Computed values

MoNbAs3 (C2/m) (-0.8% biaxial strain in the (100) plane) was studied in DFT-PBEsol, where its density of states within about 0.2 eV of the Fermi level equals 0.484 states/eV per atom, its energy relative to the unstrained cell equals 1.866 meV/atom and its mean in-plane stress, positive in tension equals -2.092 GPa. Within DFT-r2SCAN, Sr2La2CuTi3O12 (P4/mmm) is found to have a nearest neighbours (Ti–O) of 1.75 Å, a nearest neighbours (Cu–O) of 1.93 Å, a nearest neighbours (La–O) of 2.54 Å and a nearest neighbours (Sr–O) of 2.56 Å. Sr5Ba (P4/mmm) (in the unit cell of Sr5Ca) was studied in DFT-PBEsol, where its mean distance to the nearest neighbour equals 3.989 Å and its mean distance from the Ba site to its 8 nearest neighbours equals 4.040 Å. Within DFT-r2SCAN, LaNi2GaSi (P4/nmm) is found to have a volume of 16.7 Å³/atom. Within DFT-HSE06, U3O7S (Pm) is found to have a sizes of the largest moments within atomic spheres (U) of 0.88 μB. Nb2Ni3Ge (P63/mmc) was studied in DFT-r2SCAN, where its colour CIELAB (L*) equals 79, its colour CIELAB (a*) equals 2, its colour CIELAB (b*) equals 0.00 and its colour CIELAB (C*) equals 2. Ca2SnO4 (Pbam) was studied in DFT-HSE06, where its theoretical least direct gap equals 4.61 eV, its density equals 4.79 g/cm³ and its energy above competing phases equals -24 meV/atom. Experiment gives it a band gap of 5.05 eV. CaAl2SiN4 (Pmn21) was studied in DFT-r2SCAN, where its rms displacement at 298 K (Si, a) equals 0.053 Å, its rms displacement at 298 K (Si, b) equals 0.056 Å, its rms displacement at 298 K (Si, c) equals 0.053 Å, its rms displacement at 298 K (N, a) equals 0.063 Å, its rms displacement at 298 K (N, b) equals 0.067 Å and its rms displacement at 298 K (N, c) equals 0.064 Å. BaSrPt2Sn4 (Amm2) was studied in DFT-r2SCAN, where its bulk modulus equals 59 GPa. ZnIn2SnO6 (R3) (uniaxial strain ε = +2.4% along [0001]) was studied in MACE-MPA-0 (machine-learned potential), where its volume equals 12.7 Å³/atom. Within r²SCAN+rVV10 shifted to the HSE06 gap, Cs3KTl2H6 (P-3m1) is found to have a theoretical onset above band gap of 0.53 eV, an onset of direct absorption at 10 per μm of 2.85 eV, a direct absorption at 589 nm of 0.00 per μm and an efficiency of an ideal solar cell 0.5 μm thick by direct absorption of 8.2 %. Within r²SCAN+rVV10 with HSE06 band edges, the monoclinic Cu2SiS3(010)/rhombohedral LaAlO3(11-20) heterojunction is found to have a valence offset (film less substrate) of 3.57 eV and a conduction offset (film less substrate) of 0.837 eV. A missing Sb atom in IrSbS (Pbca) (in the growth environment that most promotes this defect) was studied in r²SCAN with HSE06 band edges (remark: further charges may be stable), where its formation energy with Fermi level in mid gap equals 3.72 eV. Na3AmTa4O12 (Amm2) was studied in DFT-r2SCAN, where its volume equals 12.2 Å³/atom. The (110) surface of Ni2Mn3O8 (Pmn21) was studied in r²SCAN+U+rVV10, where its surface energy equals 1.82 J/m2. Li4NBr (R-3m) was studied in DFT-r2SCAN (remark: doubtful), where its hole mass (harmonic mean over directions) equals 1.036 m_e.